formula & symmetry & method & average volume per atom [Å^3/atom] \\
\hline
Rh$_3$MgSc$_2$ & P$\bar{3}$m1, No. 164 & r2SCAN & 15.9 \\